With GGA-PBE, we obtain for CoIr3Si4 [#6] a volume of the unit cell (8 atoms) of 109.8 Å³ and a volume per atom of 13.73 Å³.
Calculations on Ag9Li [Pmmm] with GGA-PBEsol yield a cell volume V (Z = 1) of 164.6 Å³ and a volume per atom of 16.46 Å³.
With SevenNet-0 (machine-learned potential), we obtain for BrKPdS6 [#149] a unit cell volume of 323.0 Å³ and a number of formula units Z of 1.
Calculations on Cd2S4SeZn3 [#160] with Stillinger-Weber (force field) yield a cell volume (hexagonal axes, 30 atoms) of 663.3 Å³.
Calculations on La3SbTe3 [P213] with GGA-PBEsol yield a unit cell volume (28 atoms) of 864.6 Å³ and a volume per atom of 30.88 Å³.
With r²SCAN, we obtain for CGe2Si5 [#160] a unit cell volume (hexagonal axes, Z = 3) of 438.1 Å³ and a volume per atom of 18.25 Å³.
Calculations on Li2BaSi2 [I4/mmm] with r²SCAN yield a volume of the conventional unit cell (Z = 2) of 223.5 Å³.
Calculations on MoO6Rb2Se [#62] with r²SCAN yield a cell volume (Z = 4) of 698.8 Å³ and a volume per atom of 17.47 Å³.
With r2SCAN+rVV10, we obtain for AlBr7Pb2 [#157] a conventional cell volume of 350.2 Å³ and a number of formula units Z of 1.
Calculations on BeLa2Sb2Se [#187] with r²SCAN yield a cell volume (Z = 1) of 218.2 Å³ and a volume per atom of 36.37 Å³.
Calculations on tetragonal FeTe with PBE+D3(BJ) yield a volume of the conventional unit cell of 81.54 Å³ and a number of formula units Z of 2.
With r²SCAN, we obtain for C2NaO2 [#14] a unit cell volume (Z = 4) of 242.2 Å³.
Calculations on AlGa2In3P6 [#25] with GGA-PBEsol yield a volume of the conventional unit cell (12 atoms) of 272.2 Å³.
Calculations on BrI5V2 [#59] with r2SCAN+rVV10 yield a volume of the unit cell of 545.6 Å³ and a number of atoms in the cell of 16.
With HSE, we obtain for Al2NiRu2Ti [#65] a unit-cell volume (12 atoms) of 156.8 Å³ and a volume per atom of 13.07 Å³.
With r²SCAN, we obtain for BaO6TeZr [#163] a volume of the unit cell (18 atoms) of 291.8 Å³ and a volume per atom of 16.21 Å³.
Calculations on HfS6Zr2 [#148] with HSE06+D3 yield a volume of the conventional unit cell (hexagonal axes) of 621.3 Å³ and a number of atoms in the cell of 27.
Calculations on Co2Mo4Nb5Ti [#107] with SevenNet-0 (machine-learned potential) yield a unit cell volume of 383.4 Å³ and a number of formula units Z of 2.
Calculations on HfLa2O4 [#8] with r²SCAN yield a unit cell volume of 1948 Å³ and a number of atoms in the cell of 112.
Calculations on B2BaGa2S7 [#155] with WC yield a cell volume (hexagonal axes) of 1007 Å³ and a number of formula units Z of 3.
Calculations on Hf2S7SeSn2 [#156] with HSE06+D3 yield a unit-cell volume (12 atoms) of 281.8 Å³.
With r²SCAN, we obtain for LuNiZnSi2 [I-4m2] a cell volume of 151.2 Å³ and a number of atoms in the cell of 10.
Calculations on AlFe2O6Sc [#146] with PET-OMat-S (machine-learned potential) yield a unit cell volume (hexagonal axes) of 313.3 Å³ and a number of atoms in the cell of 30.
Calculations on Ni3Sn [#59] with GGA-PBEsol yield a unit-cell volume (8 atoms) of 99.37 Å³.